First-principles data

compound	symmetry	theory	remark	magnetic moment [μB/formula unit]
BrMg₂P	I4̄2d	r²SCAN+rVV10	-	0.00
CrTe₄V	P2₁/c	r²SCAN+rVV10	-	5.00
CrIr₄V₃	Cmmm	r2SCAN	-	0.22
As₂NaO₇Pu	P1	r2SCAN	-	0.00
cubic Laves phase Co₂Ti	-	r2SCAN	-	2.06
B₂Li₄O₅	C2/c	r2SCAN	-	0.00
F₁₁FeHf₂Na	C2/m	PBE+U	another spin order may be lower	4.00
Co4N	Pm-3m	TM	-	6.40
Cu₂FeRuS₄	I4̄2m	r2SCAN	-	0.00
Cr₃Mn₃O₈	R3̄m	r2SCAN	not the ground state	23.00
Ba₂Sb₄Si	I4̄2d	r2SCAN	-	0.00
Co₆MoW	P6̄m2	SCAN	other calculations of this phase find no net moment	3.34
B₄CrMg	Pbam	r2SCAN	-	0.00
Co₂GaNi	P4/mmm	SCAN	other calculations of this phase find no net moment	3.09
CuNi₂Se₄	Fd3̄m	r2SCAN	-	1.16
B2 RuSc	Pm3̄m	revTPSS	-	0.00
Ga₃PtV₄	P4̄m2	PBEsol	-	0.00
CoGaMnV	P4̄3m	PBE	-	0.11
SnMn4Se2Te3	I-4m2	r2SCAN	another spin order may be lower	20.0
GdPt₉	Cmmm	PBE	-	0.00
Hf₂S₂Se₄V	C2	LDA	another spin order may be lower	1.05
H₇NaRh₂	Cmmm	r2SCAN	-	0.00
BrCl₃PbSr	Pmn2₁	r²SCAN+rVV10	-	0.00
Ba₃P₁₄	P2₁/c	r2SCAN	-	0.00